Calculated properties

Task: estimate the r2SCAN meta-GGA result for NbAuZnAl in Pmmm.
Answer: shear modulus 70.0 GPa, Young's modulus 182 GPa, Poisson ratio 0.30, density 9.94 g/cm³, hydrostatic bulk modulus 152 GPa and universal anisotropy index 0.31

Task: estimate the r2SCAN meta-GGA result for B2 CaHg.
Answer: shear modulus 23.0 GPa, Young's modulus 58.4 GPa, Poisson ratio 0.27, density 7.55 g/cm³, hydrostatic bulk modulus 42.1 GPa and universal anisotropy index 0.64

Task: estimate the r2SCAN+U result for TiTaO4 in I41md.
Answer: shear modulus 102 GPa and Young's modulus 266 GPa

Q: What does r2SCAN+rVV10 give for NbPd2Te3 in P21/m?
A: The shear modulus is 19.6 GPa, the Young's modulus is 50.1 GPa, the Poisson ratio is 0.28, the density is 7.75 g/cm³, the hydrostatic bulk modulus is 32.9 GPa and the universal anisotropy index is 2.3.

Task: estimate the r2SCAN+rVV10 result for Cs₂Cu₂ZrS₄ in C222.
Answer: shear modulus 23 GPa and Young's modulus 57 GPa

Q: What does r2SCAN meta-GGA give for Ru₁₆AgSi₁₅ in Fm3̄m?
A: The shear modulus is 102 GPa and the Young's modulus is 273 GPa.

Q: What does r2SCAN+U+rVV10 give for C14H28CoN2O12 in P-1?
A: The shear modulus is 6.3 GPa, the Young's modulus is 16.9 GPa, the Poisson ratio is 0.34, the density is 1.62 g/cm³, the hydrostatic bulk modulus is 15.4 GPa and the universal anisotropy index is 3.9.

Task: estimate the r2SCAN meta-GGA result for CeCoGa in Pnma.
Answer: shear modulus 51 GPa and Young's modulus 123 GPa

Q: What does r2SCAN meta-GGA give for ZnGeO₃ in C2/c?
A: The shear modulus is 49 GPa and the Young's modulus is 127 GPa.

Task: estimate the r2SCAN meta-GGA result for ThPdGa₅ in P4/mmm.
Answer: shear modulus 52 GPa and Young's modulus 131 GPa

Q: What does r2SCAN meta-GGA give for YPtZn₁₁ in C2/m?
A: The shear modulus is 47.0 GPa, the Young's modulus is 122 GPa, the Poisson ratio is 0.30, the density is 8.39 g/cm³, the hydrostatic bulk modulus is 104 GPa and the universal anisotropy index is 0.43.

Q: What does r2SCAN meta-GGA give for Pd₂TiIn in Fm3̄m?
A: The shear modulus is 30.0 GPa, the Young's modulus is 84.7 GPa, the Poisson ratio is 0.41, the density is 9.51 g/cm³, the hydrostatic bulk modulus is 158 GPa and the universal anisotropy index is 7.8.

Task: estimate the r2SCAN+U result for MgCd₂FeSn₂O₈ in Pmc2₁.
Answer: shear modulus 58 GPa and Young's modulus 155 GPa

Q: What does r2SCAN meta-GGA give for Sc₃MgAl₂ in P4/mmm?
A: The shear modulus is 41.8 GPa, the Young's modulus is 104 GPa, the Poisson ratio is 0.25, the density is 2.89 g/cm³, the hydrostatic bulk modulus is 69.4 GPa and the universal anisotropy index is 4.6.

Q: What does r2SCAN meta-GGA give for NbPtZn in Immm?
A: The shear modulus is 80.9 GPa, the Young's modulus is 214 GPa, the Poisson ratio is 0.32, the density is 12.8 g/cm³, the hydrostatic bulk modulus is 202 GPa and the universal anisotropy index is 0.68.

Task: estimate the r2SCAN meta-GGA result for Hf₃RhAu₂Al₃ in P6̄2m.
Answer: shear modulus 75.9 GPa, Young's modulus 197 GPa, Poisson ratio 0.29, density 11.6 g/cm³, hydrostatic bulk modulus 159 GPa and universal anisotropy index 0.36

Q: What does r2SCAN meta-GGA give for SrCu₂Zn₃ in Cmcm?
A: The shear modulus is 29.8 GPa, the Young's modulus is 78.5 GPa, the Poisson ratio is 0.32, the density is 6.45 g/cm³, the hydrostatic bulk modulus is 70.4 GPa and the universal anisotropy index is 0.51.

Q: What does r2SCAN+U give for Cr₂Si₂O₇ in C2/m?
A: The shear modulus is 90.0 GPa, the Young's modulus is 234 GPa, the Poisson ratio is 0.30, the density is 3.92 g/cm³, the hydrostatic bulk modulus is 192 GPa and the universal anisotropy index is 0.49.

Task: estimate the r2SCAN meta-GGA result for Fe₆P₂H in Fm3̄m.
Answer: shear modulus 62 GPa and Young's modulus 165 GPa

Q: What does r2SCAN meta-GGA give for YSc₄Pt₅ in P4/mmm?
A: The shear modulus is 48.4 GPa, the Young's modulus is 131 GPa, the Poisson ratio is 0.35, the density is 11.3 g/cm³, the hydrostatic bulk modulus is 144 GPa and the universal anisotropy index is 0.11.

Task: estimate the r2SCAN+U result for SrMoO3 in P4/mmm.
Answer: shear modulus 89.8 GPa, Young's modulus 232 GPa, Poisson ratio 0.29, density 5.96 g/cm³, hydrostatic bulk modulus 182 GPa and universal anisotropy index 0.60
In the lab, SrMoO3 (cubic perovskite, Pm-3m) shows a shear modulus of 70 GPa and a density of 6.127 g/cm³ (theoretical density).

Task: estimate the r2SCAN meta-GGA result for SrMgAg₄ in F4̄3m.
Answer: shear modulus 17.7 GPa, Young's modulus 48.5 GPa, Poisson ratio 0.37, density 6.97 g/cm³, hydrostatic bulk modulus 62.4 GPa and universal anisotropy index 0.14

Q: What does r2SCAN meta-GGA give for WPd₅Au₄ in P4/mmm?
A: The shear modulus is 54.4 GPa, the Young's modulus is 149 GPa, the Poisson ratio is 0.37, the density is 15.7 g/cm³, the hydrostatic bulk modulus is 184 GPa and the universal anisotropy index is 0.74.

Q: What does r2SCAN+rVV10 give for Al3AsSe3 in R3m?
A: The shear modulus is 34 GPa and the Young's modulus is 84 GPa.